tetragonal SrMnAsF [P4/nmm, #129] by r2SCAN + SOC => anisotropy constant K 0.40 MJ/m³, magnetic anisotropy ΔE 0.19 meV per magnetic atom
tetragonal triiron tetraselenide [I4₁, #80] by r2SCAN + SOC => anisotropy constant K -0.39 MJ/m³, magnetic anisotropy ΔE -0.15 meV per magnetic atom
rhombohedral FeGaF₆ [R-3, #148] by r2SCAN + SOC => anisotropy constant K 0.028 MJ/m³, magnetic anisotropy ΔE 0.017 meV per magnetic atom
FeNiRh2 [P4/mmm] by r2SCAN + SOC => anisotropy constant K 1.35 MJ/m³, magnetic anisotropy ΔE 0.21 meV per magnetic atom, anisotropy field 2.7 T, magnetic hardness parameter κ 1.04, upper bound on (BH)_max 311 kJ/m³, spin magnetization μ₀M 1.25 T
tetragonal V₄Pd₅Pt₄ [I4/m, #87] by r2SCAN + SOC => anisotropy constant K -2.40 MJ/m³, magnetic anisotropy ΔE -0.71 meV per magnetic atom
Hf4VSn3 [I4/mcm] by r2SCAN + SOC => anisotropy constant K 0.81 MJ/m³, magnetic anisotropy ΔE 0.84 meV per magnetic atom
orthorhombic BaCaMnS₃ [Cmcm, #63] by r2SCAN + SOC => anisotropy constant K 0.061 MJ/m³, magnetic anisotropy ΔE 0.056 meV per magnetic atom
tetragonal TaCo₂Rh [P4/mmm, #123] by r2SCAN + SOC => anisotropy constant K 2.72 MJ/m³, magnetic anisotropy ΔE 0.44 meV per magnetic atom, anisotropy field 17 T, magnetic hardness parameter κ 4.55, upper bound on (BH)_max 33 kJ/m³, spin magnetization μ₀M 0.41 T
V2NiGe [P4/mmm] by r2SCAN + SOC => anisotropy constant K 0.23 MJ/m³, magnetic anisotropy ΔE 0.037 meV per magnetic atom
tetragonal Ni₉Rh₂Cu [P4/mmm, #123] by r2SCAN + SOC => anisotropy constant K -0.54 MJ/m³, magnetic anisotropy ΔE -0.042 meV per magnetic atom, spin magnetization μ₀M 0.76 T
orthorhombic Fe₄CoIr₅ [Pmmm, #47] by r2SCAN + SOC => anisotropy constant K 10.9 MJ/m³, magnetic anisotropy ΔE 1.8 meV per magnetic atom
monoclinic Ni₅Pd₂Pt₂ [C2/m, #12] by r2SCAN + SOC => anisotropy constant K 1.49 MJ/m³, magnetic hardness parameter κ 2.39, upper bound on (BH)_max 65 kJ/m³, spin magnetization μ₀M 0.57 T
orthorhombic Ni₃VSe₂S₂ [Cmm2, #35] by r2SCAN + SOC => anisotropy constant K 0.16 MJ/m³, magnetic anisotropy ΔE 0.051 meV per magnetic atom, anisotropy field 1.8 T, magnetic hardness parameter κ 2.01, upper bound on (BH)_max 10 kJ/m³, spin magnetization μ₀M 0.22 T
tetragonal MnAu₅Bi [P4/mmm, #123] by r2SCAN + SOC => anisotropy constant K -0.56 MJ/m³, magnetic anisotropy ΔE -0.49 meV per magnetic atom
orthorhombic MnInGaO₄ [Imma, #74] by r2SCAN + SOC => anisotropy constant K 0.012 MJ/m³
monoclinic K₂Mn₃S₄ [P2/c, #13] by r2SCAN + SOC => anisotropy constant K 0.15 MJ/m³, magnetic anisotropy ΔE 0.067 meV per magnetic atom
monoclinic Rb₃Tl₃CrCl₈ [C2/m, #12] by r2SCAN + SOC => anisotropy constant K 0.13 MJ/m³, magnetic anisotropy ΔE 0.41 meV per magnetic atom, spin magnetization μ₀M 0.09 T
TaCrNi [Amm2] by r2SCAN + SOC => anisotropy constant K 0.63 MJ/m³, magnetic anisotropy ΔE 0.16 meV per magnetic atom, spin magnetization μ₀M 0.17 T
La3Fe13B2 [P6/mmm] by r2SCAN + SOC => anisotropy constant K -1.74 MJ/m³, magnetic anisotropy ΔE -0.22 meV per magnetic atom, spin magnetization μ₀M 1.30 T
rhombohedral Fe₁₂P₅ [R32, #155] by r2SCAN + SOC => anisotropy constant K -0.69 MJ/m³, magnetic anisotropy ΔE -0.074 meV per magnetic atom, spin magnetization μ₀M 1.49 T
orthorhombic YMoFe₁₁ [Imm2, #44] by r2SCAN + SOC => anisotropy constant K 0.91 MJ/m³, magnetic anisotropy ΔE 0.090 meV per magnetic atom, anisotropy field 1.3 T, magnetic hardness parameter κ 0.62, upper bound on (BH)_max 603 kJ/m³, spin magnetization μ₀M 1.74 T; vs measured: YMoFe11 (tetragonal, I4/mmm): saturation magnetisation 1.12 T
tetragonal LaY₂MgCo [P4/mmm, #123] by r2SCAN + SOC => anisotropy constant K -0.018 MJ/m³, magnetic anisotropy ΔE -0.016 meV per magnetic atom
tetragonal SrMn₂C₂ [I4/mmm, #139] by r2SCAN + SOC => anisotropy constant K 2.23 MJ/m³, magnetic anisotropy ΔE 0.47 meV per magnetic atom
rhombohedral La₆RhO₁₂ [R-3, #148] by r2SCAN + SOC => anisotropy constant K 0.68 MJ/m³, magnetic anisotropy ΔE 1.3 meV per magnetic atom, spin magnetization μ₀M 0.12 T
tetragonal Cr₃Rh₄Ge [I4/mmm, #139] by r2SCAN + SOC => anisotropy constant K -2.50 MJ/m³, magnetic anisotropy ΔE -0.57 meV per magnetic atom
monoclinic CrTiS₄ [C2/m, #12] by r2SCAN + SOC => anisotropy constant K 0.080 MJ/m³, magnetic anisotropy ΔE 0.055 meV per magnetic atom, anisotropy field 0.86 T, magnetic hardness parameter κ 1.35, upper bound on (BH)_max 11 kJ/m³, spin magnetization μ₀M 0.23 T
rhombohedral Zn₂FeRh₃O₈ [R-3m, #166] by r2SCAN + SOC => anisotropy constant K 0.33 MJ/m³, magnetic anisotropy ΔE 0.31 meV per magnetic atom
NiPtZn [C2/m] by r2SCAN + SOC => anisotropy constant K 2.23 MJ/m³, magnetic anisotropy ΔE 1.1 meV per magnetic atom, spin magnetization μ₀M 0.18 T
tetragonal Ba₂MnPt₃Sn₄ [P-4m2, #115] by r2SCAN + SOC => anisotropy constant K 0.20 MJ/m³, spin magnetization μ₀M 0.18 T
Fe2Sb [P4/nmm] by r2SCAN + SOC => anisotropy constant K -2.19 MJ/m³, magnetic anisotropy ΔE -0.33 meV per magnetic atom
tetragonal HfTiCo₂Ir₂Ga₂ [P-4m2, #115] by r2SCAN + SOC => anisotropy constant K -1.40 MJ/m³, magnetic anisotropy ΔE -0.50 meV per magnetic atom
HfMnAu4 [C2/m] by r2SCAN + SOC => anisotropy constant K 0.17 MJ/m³, magnetic anisotropy ΔE 0.11 meV per magnetic atom, anisotropy field 0.89 T, magnetic hardness parameter κ 0.95, upper bound on (BH)_max 47 kJ/m³, spin magnetization μ₀M 0.49 T